Computed values

Calculations on In₂TaTi (#123) with PBEsol (remark: without LO-TO splitting) yield a highest optical phonon frequency at Γ of 227 cm-1.

Calculations on C₆H₈NNaO₅ (#46) with r²SCAN+rVV10 (remark: has imaginary modes; without LO-TO splitting) yield a highest optical phonon frequency at Γ of 3525 cm-1.

Calculations on AlB₇N₈ (#156) (ε_biax = +0.5% in the (0001) plane) with r2SCAN (remark: without LO-TO splitting) yield a highest optical phonon frequency at Γ of 1276 cm-1.

With r2SCAN, we obtain for CrVO4-type gallium phosphate (remark: without LO-TO splitting) a highest optical phonon frequency at Γ of 1161 cm-1.